{"formula": "Ga₅Al₂P₇", "sg": "Cm", "case": "neutral gallium-on-phosphorus antisite defect (GaP) (site 4 of 7), cell size N_atoms = 42", "xc": "PBEsol", "remark": "doubtful: the moment doesn't fit the electron count, so bands are partly filled on this k-mesh", "M_tot per cell [μB]": 1.064, "highest spin moment of any atom [μB]": 0.136}